crystal, symmetry, functional, result
AgGaMgTe3, C2221, HSE06+D3, volume of the conventional unit cell (24 atoms) 721.7 Å³
W2MoO9, P4/mmm, DFT (r2SCAN), unit cell volume (Z = 1) 165.0 Å³; volume per atom 13.75 Å³
Ba4Bi2Se, I-42d, r²SCAN+rVV10, unit cell volume 1124 Å³; number of formula units Z 4; volume per atom 40.13 Å³
Li2S3Sn2, C2/m, DFT (r2SCAN), cell volume V (14 atoms) 307.0 Å³